r²SCAN predicts that the (110) surface of Sc2Ir5BeB2 (P4/mbm) has a surface energy γ of 2.37 J/m^2. GGA-PBEsol gives a (11-20) slab of Zn2CdSTe2 (P3m1, trigonal) (4.2 Å slab) a surface energy γ of 0.29 J/m^2.